First-principles data

| compound | symmetry | functional | reflectance (450 nm) [%] | reflectance (550 nm) [%] | reflectance (633 nm) [%] | reflectance (650 nm) [%] |
|---|---|---|---|---|---|---|
| SnTi3C2 MAX phase | - | r²SCAN | 46 | 48 | 47 | 47 |
| Ti4CrMn5 | P4/mmm | r²SCAN | 45 | 44 | 47 | 48 |
| CaIr12B6 (calcium iridium boride) | #166 | r²SCAN | 56 | 56 | 58 | 58 |
| Rb | Fddd | r²SCAN | 71 | 83 | 86 | 87 |
| MnPt4Cu4 | I4/mmm | r²SCAN | 56 | 61 | 63 | 64 |
| intermetallic BaMgAlSn2 | #119 | r²SCAN | 57 | 55 | 52 | 50 |
| Ni5Ga2Ge (nickel gallium germanide) | #139 | r²SCAN | 47 | 58 | 64 | 65 |
| RhPdP | Pnma | r²SCAN | 48 | 46 | 52 | 52 |
| intermetallic Ba4Pd3In | #25 | r²SCAN | 41 | 41 | 46 | 46 |
| ZrAsTe | #71 | r²SCAN | 41 | 39 | 42 | 43 |
| ScZr4N4 (scandium zirconium nitride) | #87 | r²SCAN | 54 | 67 | 65 | 65 |
| Sc4PtSe2S | #10 | r²SCAN | 26 | 36 | 37 | 37 |
| intermetallic CaRhAu | #74 | r²SCAN | 55 | 61 | 63 | 64 |
| Zr2SbP | #194 | r²SCAN | 44 | 46 | 45 | 45 |
| intermetallic PdCu2Zn | #119 | r²SCAN | 57 | 63 | 70 | 70 |
| La2NiPt6Ge | C2/m | r²SCAN | 56 | 58 | 59 | 59 |
| intermetallic TmAu4 | #87 | r²SCAN | 56 | 60 | 60 | 60 |
| intermetallic Mg2Zr2Zn | #139 | r²SCAN | 52 | 54 | 56 | 57 |
| intermetallic Ca5PdGa2 | #140 | r²SCAN | 58 | 60 | 62 | 61 |
| intermetallic Mg6Au5Sn | #71 | r²SCAN | 87 | 88 | 88 | 88 |
| intermetallic CaPt2In7 | #139 | r²SCAN | 62 | 66 | 70 | 69 |
| LaPdAs (lanthanum palladium arsenide) | #187 | r²SCAN | 45 | 44 | 54 | 54 |
| Ti3VIn2 | P-3m1 | r²SCAN | 52 | 52 | 51 | 50 |
| La5Ni2Ge5 (lanthanum nickel germanide) | #12 | r²SCAN | 46 | 47 | 47 | 47 |